First-principles data

a learned potential (on structures that it relaxed and DFT didn't) run on LiCrSiO4 in Pnma, ion: Cu, by: interstitial, directions: 1 finished: lowest barrier to long-range interstitial Cu migration from a machine-learned interatomic potential = 2.26 eV